r²SCAN+rVV10+SOC predicts that RhNiPt2Al4 in Imm2 (-2.4% uniaxial strain along [010]) has a density of states within about 0.4 eV of the Fermi level of 0.410 states/eV per atom.

DFT-r2SCAN predicts that Ga5 In7 in Pmm2 has a permittivity at 633 nm (ε1) of -46 and a permittivity at 633 nm (ε2) of 17.